First-principles data

BiAs3 (space group Pmm2); r2SCAN+rVV10; permittivity at 633 nm (ε1) 3.5; permittivity at 633 nm (ε2) 30
Ga2Ca3Ge4 (space group C2/m, no. 12); DFT (r2SCAN); permittivity at 633 nm (ε1) 14; permittivity at 633 nm (ε2) 23
Al3Cu4MgLa2 (space group P-4m2, no. 115); DFT (r2SCAN); permittivity at 633 nm (ε1) -5.6; permittivity at 633 nm (ε2) 12
RhPd2Te6 (space group P-31m, no. 162); r2SCAN+rVV10; permittivity at 633 nm (ε1) -9.1; permittivity at 633 nm (ε2) 24
Al3Ru2NiZr2Hf (space group Amm2, no. 38); DFT (r2SCAN); permittivity at 633 nm (ε1) 1.4; permittivity at 633 nm (ε2) 24
SnAu2AgTe4 (space group I-42m, no. 121); r2SCAN+rVV10; permittivity at 633 nm (ε1) 4.5; permittivity at 633 nm (ε2) 5.3
RhMgSr (space group Pnma, no. 62); DFT (r2SCAN); permittivity at 633 nm (ε1) -2.8; permittivity at 633 nm (ε2) 16
CuSn4 (space group I4/mmm); DFT (r2SCAN); permittivity at 633 nm (ε1) -32; permittivity at 633 nm (ε2) 15